First-principles data

Sn6Fe6Ti [P6/mmm] by r2SCAN → absorptive part of the interband relative permittivity at 3 eV 18, absorptive part of the interband relative permittivity at 5 eV 11
Mn2Pt3 [I4/mmm] by r2SCAN (remark: not the ground state) → magnetization M 1.82 Bohr magnetons per atom
Zr2Na5F13 [C2/m] by r2SCAN → bulk modulus B0 51 GPa
CoNdSiF [P4/nmm] by r2SCAN → shear modulus μ 72 GPa, modulus of elasticity in tension 181 GPa
SnB2O3F2 [P31m], missing oxygen atom (VO) by r2SCAN+rVV10 with HSE06 band edges (remark: further charges may be stable) → (0/2+) charge transition level above the VBM 2.71 eV, (0/2+) charge transition level below the CBM 3.09 eV, (2-/0) charge transition level above the VBM 4.57 eV, (2-/0) charge transition level below the CBM 1.23 eV
cubic Ca2Ge, chromium dopant on a calcium site (CrCa) by r2SCAN with HSE06 band edges → emission linewidth at 300 K for electron capture by the +1 charge state 0.22 eV
Sn6SiO8 [P6_3mc] by HSE06 → computed lowest direct bandgap 2.54 eV, computed Eg (with SOC) 2.52 eV, computed minimum direct band gap with spin-orbit coupling 2.54 eV
W2VNb6 [C2/m] by r2SCAN → shear modulus μ 38.1 GPa, modulus of elasticity in tension 107 GPa, Poisson's ratio ν 0.41, crystal density 10.6 g/cm3, inverse volume compressibility 199 GPa, AU 1.3
Hf3GaC [Cmcm] by r2SCAN (remark: without LO-TO splitting) → top zone-centre optical mode 597 cm-1
Cu10Sn3 [P63/m] by r2SCAN (remark: metallic, and in good metals electrons carry most of the heat) → Pugh's ratio B/G 2.60, longitudinal sound velocity vL 4.61 km s⁻¹, vt 2.33 km s⁻¹, vm 2.61 km s⁻¹, Debye temperature TD 323 K, minimum phonon thermal conductivity 0.89 W/(m·K)
MgRh2Zn3 [P21/m] by r2SCAN → bulk modulus B0 137 GPa
In2RhMg6 [P-62m] by r2SCAN → ρλ along the worst axis 19.8 ×10⁻¹⁶ Ω m²
Ta2Co [I4/mcm], -1% biaxial strain in the (110) plane by MS0 (remark: doubtful: the average over energy may be far from the value at the Fermi level itself, and can even change the other way) → mean density of states in a window of roughly ±0.2 eV centred on EF 0.844 states/eV per atom
NpPb2Rb3Se6 [C2/m] by r2SCAN+rVV10 → Fermi-level DOS including spin-orbit effects 0.36 per eV per atom
AcC2 [I4/mmm] by r2SCAN → ⟨V_Bader⟩(Ac) 24.3 Å³, ⟨V_Bader⟩(C) 16.4 Å³
MgAgYTe3 [P2_1/m] by HSE06 → computed lowest direct bandgap 1.18 eV, computed Eg (with SOC) 0.87 eV, computed minimum direct band gap with spin-orbit coupling 1.03 eV